First-principles data

β-GaS (space group P63/mmc), +3% uniaxial strain along [11-20], other dimensions held by optB88-vdW => lowest optical phonon frequency at Γ (imaginary shown as negative) 22.03 cm-1
C54 TiGe2 (space group Fddd), -2% biaxial strain in the (100) plane by DFT-r2SCAN => lowest optical phonon frequency at Γ (imaginary shown as negative) 95.10 cm-1
TaMoSe2Te2 (space group P3m1), +1.6% biaxial strain in the (0001) plane by r²SCAN+rVV10 => lowest optical phonon frequency at Γ (imaginary shown as negative) 19.52 cm-1
InAl2P3 (space group I-4m2), +3% uniaxial strain along [001] by DFT-r2SCAN => lowest optical phonon frequency at Γ (imaginary shown as negative) 91.58 cm-1, Tr(κL)/3 at room temperature 34.43 W/mK, phonon thermal conductivity perpendicular to the c-axis at room temperature 40.22 W/mK, mean κ_lat of the monoisotopic crystal at room temperature 34.51 W/mK
BaPtZn2Ge (space group I4mm) by PET-OMat-S (machine-learned potential) => lowest optical phonon frequency at Γ (imaginary shown as negative) 70.51 cm-1
TiSn3S6Se2 (space group R-3m) by PET-MAD-S 1.6 (machine-learned potential) => lowest optical phonon frequency at Γ (imaginary shown as negative) 56.36 cm-1
CaCdCu4O6 (space group Pmm2), +3% biaxial strain in the (100) plane, other dimensions held by PET-OMAD-S (machine-learned potential) => lowest optical phonon frequency at Γ (imaginary shown as negative) 65.55 cm-1
LaMo2Si2C (space group P4/mmm) by DFT-r2SCAN => lowest optical phonon frequency at Γ (imaginary shown as negative) 125.6 cm-1
MgGe2Zn2O5 (space group R3m) by DFT-r2SCAN => lowest optical phonon frequency at Γ (imaginary shown as negative) -47.61 cm-1
Ag4Zn2InGa (space group Cmmm), +0.75% uniaxial strain along [001] by DFT-r2SCAN => lowest optical phonon frequency at Γ (imaginary shown as negative) 22.07 cm-1
NaLiTa2S4 (space group P-3m1) by DFT-r2SCAN => lowest optical phonon frequency at Γ (imaginary shown as negative) 45.66 cm-1
Rh2AgZn3 (space group Cmmm) by BEEF-vdW => lowest optical phonon frequency at Γ (imaginary shown as negative) 75.85 cm-1
TaNbCu3Al3 (space group P4mm), +1.5% biaxial strain in the (001) plane by PET-OMAD-S (machine-learned potential) => lowest optical phonon frequency at Γ (imaginary shown as negative) 102.9 cm-1
Cd2OTe (space group P3m1), at 1 GPa by PET-MAD-S 1.6 (machine-learned potential) => lowest optical phonon frequency at Γ (imaginary shown as negative) 33.73 cm-1
Y2Pd2Ge (space group Immm) by MACE-MPA-0 (machine-learned potential) => lowest optical phonon frequency at Γ (imaginary shown as negative) 37.30 cm-1
SrIrGe2 (space group R-3m), +0.75% biaxial strain in the (0001) plane by PET-OMAD-S (machine-learned potential) => lowest optical phonon frequency at Γ (imaginary shown as negative) 70.10 cm-1